| compound | symmetry | case | method | me* [m0] |
|---|---|---|---|---|
| ZnTiF6 | P-31c | - | r²SCAN | 4.53 |
| InGa7Se5S3 | P3m1, no. 156 | at 4.5 GPa | r²SCAN+D3(BJ) | 0.52 |
| Na4TeO5 | I4, no. 79 | +0.5% biaxial strain in the (110) plane | GGA-PBEsol | 0.46 |
| C12H10O2 | P-1 | - | r²SCAN+rVV10 | 3.10 |
| AcBiTiO6 | P-31c, no. 163 | - | r²SCAN | 0.78 |
| GaSnO(BO3) | Pnma, no. 62 | - | r²SCAN | 0.84 |
| Na4Ni5O10 | P-1, no. 2 | - | r²SCAN+U | 7.70 |
| Mg2Hg3S5 | I-4m2, no. 119 | - | MS1 | 0.15 |
| Bi3W2SbO12 | P1, no. 1 | - | r²SCAN | 1.60 |
| FrCuZrS3 | Cmcm, no. 63 | - | r²SCAN | 0.91 |
| hydrohalite (NaCl·2H2O) | - | - | r²SCAN+rVV10 | 0.48 |
| KSbSTe | P2_1/m, no. 11 | - | r²SCAN | 0.21 |